Formula & Symmetry & Case & Method & Result \\
\hline
SrSn$_{2}$Se$_{3}$ & Immm, orthorhombic & (101)-oriented surface, terminated by a half layer of SrSe, with SnSe beneath, from the bulk band edges & r2SCAN+rVV10 & E$_{vac}$ − E$_{VBM}$ 3.66 eV \\
Ca$_{3}$In$_{2}$Sn$_{3}$ & Cmcm, orthorhombic & - & r²SCAN & mean imaginary part of the interband dielectric function from 800 to 2500 nm 31 \\